DFT results

Formula  Space group  Method  Result
HgCdSeTe  #160  GAM  calculated band gap E_g 0.00 eV
NiBi  Cmcm  DFT-r2SCAN  ω_p 5.68 eV; root-mean-square Fermi velocity 6.08 ×10⁵ m/s; λ × ρ_0 9.90 ×10⁻¹⁶ Ω m²; lowest free-carrier plasma energy 5.28 eV; maximum plasma energy ħω_p 6.29 eV; resistivity × MFP along the best axis 8.45 ×10⁻¹⁶ Ω m²
ReCs2O2S2  #15  r2SCAN+rVV10  principal EFG component V_zz at the S site 8.46 ×10²¹ V/m²; EFG asymmetry parameter η at the S site 0.61; magnitude of the S quadrupole coupling constant 14.2 MHz; S NQR frequency ν_NQR (highest line) 7.53 MHz
Zr2Y2O7  #4  DFT-r2SCAN  volume 13.2 Å3/atom